optB86b-vdW predicts that cotunnite-type SrH2 in Pnma has a total magnetic moment per formula unit of 0.00 μB.

PBEsol+SOC predicts that the U-Sn compound USn in I41/amd (remark: another spin order may be lower) has a net magnetic moment of 2.21 μB per formula unit.

r²SCAN predicts that Hf2Co3NiSi4 (hafnium cobalt nickel silicide) in P-4m2 has a total magnetic moment of 0.00 μB per formula unit.

HSE06+D3 gives Cu4I3Br in P-43m a total magnetic moment of 0.00 μB/formula unit.

TPSS predicts that IrNi4Ag in P3m1 (remark: another spin order may be lower) has a magnetic moment per formula unit of 2.97 μB.

PBEsol predicts that Sr2RuNbO6 in P4/mmm has a net moment per formula unit of 0.97 μB.

r²SCAN predicts that RbIrF5 (rubidium iridium fluoride) in P4/mmm has a net magnetisation per formula unit of 0.00 Bohr magnetons.

optB88-vdW predicts that AsVSe4 in P-6m2 (remark: another spin order may be lower) has a magnetic moment of 0.97 μB per formula unit.

r²SCAN predicts that the Ti-Zn-In compound Ti2ZnIn2 in Cmmm has a magnetic moment of 0.00 μB per formula unit.

r²SCAN gives Ra4Bi2RhIrO10 in C2 a magnetic moment per formula unit of 0.00 μB.

HSE06 predicts that Co3CuN in Pm-3m has a total spin moment of 5.47 μB per formula unit.

AM05 predicts that the Co-Ga compound Co5Ga in C2/m has a total spin moment of 7.14 μB/formula unit.

r2SCAN+U gives Ni4CoO8 in R-3m a total magnetic moment of 1.00 μB/formula unit.

vdW-DF-cx predicts that FeCoSi (iron cobalt silicide) in Pnma has a net magnetisation per formula unit of 2.47 Bohr magnetons.

r²SCAN gives Y6ScMg5 in Immm a net magnetisation per formula unit of 0.51 Bohr magnetons.

r²SCAN gives Sr2RhHfO6 (strontium rhodium hafnium oxide) in C2/m a magnetic moment of 1.0 μB per formula unit.

LAK predicts that the Ta-Nb-Co-Al compound TaNbCo4Al2 in P4/mmm (remark: another spin order may be lower) has a total magnetic moment of 4.0 μB/formula unit.

r²SCAN predicts that CuPtWO6 (copper platinum tungsten oxide) in Pc has a net moment of 0.00 μB/formula unit.

LDA+U gives TlAgNiF4 (thallium silver nickel fluoride) in I4mm (remark: another spin order may be lower) a magnetic moment per formula unit of 2.00 μB.

r²SCAN predicts that the Sc-Os-Rh compound Sc2OsRh in Fm-3m has a net magnetic moment of 0.00 μB/formula unit.

LDA predicts that MnIr3 in P4/mmm (remark: not the ground state) has a net magnetisation per formula unit of 0.00 Bohr magnetons.

r2SCAN+rVV10 predicts that Rb2CdPuS4 (rubidium cadmium plutonium sulfide) in P2/m has a total magnetic moment of 4.0 μB per formula unit.

PBEsol+U predicts that Nd2Ni2GeSi in P-6m2 (remark: another spin order may be lower) has a total magnetic moment of 6.39 μB per formula unit.

r²SCAN gives Mn2Rh4PtAlB2 in P2/m a magnetic moment per formula unit of 0.00 μB.